DFT results

Ge2ClF3 [P212121] was studied in DFT-r2SCAN, where its total spin moment equals 0.00 μB/formula unit. Within PBE+U, La3Al5MnO14 [No. 150] (remark: another spin order may be lower) is found to have a net moment of 3.0 μB/formula unit. Co5Pd2 [No. 12] was studied in DFT-HSE06 (remark: another spin order may be lower), where its total spin moment equals 10.32 μB per formula unit. Within DFT-r2SCAN, TaAsO4 [No. 9] is found to have a net magnetic moment of 0.00 μB/formula unit.